Simulation summary

Compound & Space group & Theory & Magnitude of the band gap volume deformation potential (HSE06) [eV] \\
\hline
ScAl3C3 & P63/mmc & derived from HSE06 under pressure (with r2SCAN's cells and pressures) & 1.06 \\